Simulation summary

| crystal | space group | method | remark | result |
|---|---|---|---|---|
| NaZnCrF6 | P-31c | r2SCAN+U | - | unit cell volume 226.4 Å³; number of formula units Z 2 |
| monoclinic YSc2In3Te6 | #12 | LDA | - | unit cell volume (Z = 2) 701.5 Å³ |
| Nb6VPt | Pm-3 | BLYP | - | unit cell volume (Z = 1) 144.9 Å³ |
| tetragonal ZnCN2 | #122 | r²SCAN | - | unit cell volume 417.7 Å³; number of atoms in the cell 32; volume per atom 13.05 Å³ |
| beta-AgGaO2 | - | HSE06 | - | unit cell volume 221.0 Å³; number of formula units Z 4 |
| monoclinic Cd3Ga2GeO8 | #8 | PBE | - | unit cell volume 356.2 Å³; number of formula units Z 2; volume per atom 12.72 Å³ |
| monoclinic La2I2Br | #12 | r2SCAN+D4 | - | unit cell volume (Z = 4) 788.4 Å³ |
| hexagonal AuAg3 | #194 | PET-MAD-S 1.6 (machine-learned potential) | - | unit cell volume 140.6 Å³; number of formula units Z 2 |
| tetragonal MnNi | #123 | RPBE | - | unit cell volume 24.36 Å³; number of formula units Z 1; volume per atom 12.18 Å³ |
| monoclinic Sr2LaSbO6 | #14 | r²SCAN | - | unit cell volume 302.0 Å³; number of atoms in the cell 20 |
| hexagonal BaRhAs | #194 | r²SCAN | - | unit cell volume 152.2 Å³; number of formula units Z 2 |
| tetragonal Li6Cu4P5 | #82 | PBEsol | - | unit cell volume 420.3 Å³; number of formula units Z 2 |
| rhombohedral In3SbO6 | #148 | r²SCAN | - | unit cell volume (hexagonal axes, Z = 6) 918.0 Å³ |
| monoclinic Ge3Se4 | #12 | r2SCAN+rVV10 | - | unit cell volume 316.5 Å³; number of formula units Z 2; volume per atom 22.61 Å³ |
| monoclinic Cu4SnSiS6 | #8 | PET-OMat-S (machine-learned potential) | - | unit cell volume 459.1 Å³; number of formula units Z 2; volume per atom 19.13 Å³ |
| rhombohedral GaZn2Ge | #160 | PBEsol | - | unit cell volume (hexagonal axes, Z = 3) 211.3 Å³ |
| orthorhombic CsPO3 | #64 | r²SCAN | - | unit cell volume (Z = 16) 1507 Å³; volume per atom 18.84 Å³ |
| monoclinic ordered MoS1.5Se0.5 | #6 | rVV10 | - | unit cell volume (6 atoms) 117.1 Å³ |
| tetragonal RbPb2Br5 | #140 | r2SCAN0 | - | unit cell volume 1063 Å³; number of formula units Z 4 |
| L21 MnRu2Ge | - | r²SCAN | not the ground state | unit cell volume 212.5 Å³; number of atoms in the cell 16 |
| zinc-blende MgSe | #216 | AM05 | - | unit cell volume (Z = 4) 216.1 Å³ |
| monoclinic CuNiAgIn2 | #8 | PET-OMat-S (machine-learned potential) | - | unit cell volume 180.6 Å³; number of atoms in the cell 10 |
| rhombohedral PdAl | #166 | MS-B86bl | - | unit cell volume (hexagonal axes) 85.57 Å³; number of formula units Z 3; volume per atom 14.26 Å³ |
| rhombohedral NaNi12B6 | #166 | r²SCAN | - | unit cell volume (hexagonal axes) 562.6 Å³; number of formula units Z 3 |
| monoclinic La3N2F3 | #12 | r2SCANh | - | unit cell volume 601.3 Å³; number of formula units Z 4 |
| TiMoSe4 | P-3m1 | optB88-vdW | - | unit cell volume 266.6 Å³; number of formula units Z 2; volume per atom 22.21 Å³ |
| hexagonal La2Cu2I | #194 | PBE | - | unit cell volume (Z = 2) 280.3 Å³ |
| Zr2InN | R3m | r2SCAN+SOC | - | unit cell volume (hexagonal axes, 12 atoms) 209.9 Å³; volume per atom 17.49 Å³ |
| orthorhombic Co2PdSi6 | #71 | LDA | - | unit cell volume (Z = 2) 239.2 Å³ |
| orthorhombic GaAlBP3 | #44 | HSE06 | - | unit cell volume (12 atoms) 207.1 Å³ |
| tetragonal Pb2AlTaO6 | #123 | PBEsol | - | unit cell volume (Z = 1) 121.5 Å³ |
| tetragonal Li2InAlSi2 | #122 | r2SCAN+rVV10 | - | unit cell volume (24 atoms) 444.0 Å³; volume per atom 18.50 Å³ |